First-principles data

[PBEsol] L10 PtZn: line resistivity at 8 nm linewidth and 300 K (square cross-section) = 12.3 uOhm cm
[PBEsol] tetragonal lanthanum carbide: line resistivity at 8 nm linewidth and 300 K (square cross-section) = 20.9 uOhm cm
[PBEsol] tetragonal LaZn2Al2 (I4/mmm, no. 139): line resistivity at 8 nm linewidth and 300 K (square cross-section) = 32.4 uOhm cm
[PBEsol] Pt2CuIn (I4/mmm): line resistivity at 8 nm linewidth and 300 K (square cross-section) = 12.2 uOhm cm